First-principles data

We ran r2SCAN meta-GGA on AuAgNa$_2$F$_4$ (Pm, #6) (remark: doubtful: the cell and its end members may not have kept one structure) and found that its mixing energy relative to NaAgF$_2$ and NaAuF$_2$ in the P21/m structure is 18.36 meV per atom.